DFT results

1. monoclinic Hf2 O6 Rb1 Y1 (No. 14): first-order quasi-harmonic phonons in HSE06 (with r2SCAN's k-mesh correction) coefficient of linear thermal expansion αL at room temperature, averaged over directions (HSE06 hybrid functional) 9.6 ×10⁻⁶ K⁻¹, HSE06 average coefficient of linear thermal expansion between 300 and 1000 K 10.7 ×10⁻⁶ K⁻¹, average Grüneisen parameter at room temperature (HSE06) 0.96, thermal pressure coefficient γV at room temperature calculated with HSE06 2.21 MPa/K, specific heat at constant pressure at room temperature calculated with HSE06 202 J/(mol K), HSE06 equilibrium volume at room temperature with phonon contributions 14.51 A^3/atom
2. rhombohedral Au2 Co1 Ga1 Sc4 (No. 166): PBEsol+DMFT electronic specific-heat coefficient γ 14.304 mJ/(mol K²)